Computed values

Y2Co3RuP4 in C222 by PBEsol => B0 171 GPa
HgP2 in #194 by r2SCAN+rVV10 => B0 34 GPa
AgPtPd2 in #123 by PET-OMAD-S (machine-learned potential) => B0 185 GPa
iron oxyfluoride in #31 by r2SCAN+U => B0 153 GPa